Computed values

crystal; space group; theory; Drude plasma energy ħΩ_p [eV]; Fermi-surface rms average of vF [×10⁵ m/s]; ρλ [×10⁻¹⁶ Ω m²]; lowest free-carrier plasma energy [eV]; ωp,max [eV]; resistivity × MFP along the best axis [×10⁻¹⁶ Ω m²]
Ni3Co3Te2O16; Cm, No. 8; r²SCAN+U; 0.85; 1.11; 81.5; 0.44; 1.08; 51.8
Sn3Sb; C222, No. 21; r²SCAN+rVV10; 8.46; 12.7; 9.13; 8.03; 8.71; 8.80